Ti₂CoB₂ (P4/mbm) by r2SCAN meta-GGA => cell volume 104.0 Å³, number of atoms in the cell 10
SrCaF₄ (Cmmm) by PET-MAD-S 1.6 (machine-learned potential) => cell volume 212.1 Å³, number of formula units Z 2
Mn2Fe5Al (I4/mmm) by r2SCAN meta-GGA => cell volume (16 atoms) 199.0 Å³, volume per atom 12.44 Å³
TiCoSi (P-62m) by MACE-MPA-0 (machine-learned potential) => cell volume 116.4 Å³, number of formula units Z 3, volume per atom 12.94 Å³
Co₂PtSi₆ (P3̄m1) by GGA-PBE => cell volume (Z = 1) 125.4 Å³
GaBN2 (Amm2) by vdW-DF3-opt2 => cell volume (24 atoms) 266.9 Å³, volume per atom 11.12 Å³
MoCo4Al5 (P4/mmm) by GGA-PBEsol => cell volume (10 atoms) 119.7 Å³
Pt₃SeS₅ (R3) by rev-vdW-DF2 => cell volume (hexagonal axes, Z = 3) 502.4 Å³, volume per atom 18.61 Å³
Ca₂PuO₆ (Pnnm) by r2SCAN meta-GGA => cell volume (Z = 2) 291.8 Å³, volume per atom 16.21 Å³
Li₃Ta₂BiO₉ (P3̄m1) by SCAN+rVV10 => cell volume 189.2 Å³, number of atoms in the cell 15, volume per atom 12.61 Å³
AgFeF₄ (P2₁/c) by PBE+U => cell volume 173.9 Å³, number of atoms in the cell 12
monoclinic double perovskite strontium yttrium niobate by r2SCANh => cell volume 280.0 Å³, number of formula units Z 2